First-principles data

Cl6Hg2TlU (#225) was studied in r2SCAN+U, where its energy above hull equals 147 meV/atom and its density equals 4.72 g/cm³.
V_Si in CuLa3S7Si (#173) was studied in HSE06 (remark: further charges may be stable), where its transition level above valence band (+2/0) equals 0.98 eV, its transition level below conduction band (+2/0) equals 1.69 eV, its transition level above valence band (0/-2) equals 1.46 eV, its transition level below conduction band (0/-2) equals 1.22 eV, its transition level above valence band (-2/-4) equals 2.06 eV and its transition level below conduction band (-2/-4) equals 0.61 eV.
YHf3N4 (P63/mmc) was studied in r2SCAN, where its energy of formation equals -1.93 eV/atom.
Within r2SCAN, scandium(III) sulfide (Sc2S3) (#148) is found to have a bulk modulus of 67 GPa.
Within HSE06, Ac2CuO4 (I4/mmm) is found to have a calculated least direct gap of 3.33 eV and a calculated band gap with spin-orbit coupling of 3.17 eV.
Within r2SCAN+rVV10, F-43m AlSb(110) on Pnma MoO3(100) is found to have a work of separation of 0.97 J/m², a shortest distance across of 1.72 Å and an interface dipole of -2.17 eV.
Within r2SCAN, an Al2N3Ti5(01-12) slab (#166) (terminated by Al over Ti, Ti, N and TiN) is found to have a work function of 3.76 eV.
Within r2SCAN, wurtzite gallium arsenide (#186) is found to have a field gradient Vzz (Ga) of 0.32 ×10²¹ V/m², a field gradient's asymmetry (Ga) of 0.00, a quadrupole coupling size (Ga) of 1.34 MHz, a highest NQR line (Ga) of 0.672 MHz, a field gradient Vzz (As) of 1.02 ×10²¹ V/m² and a field gradient's asymmetry (As) of 0.00.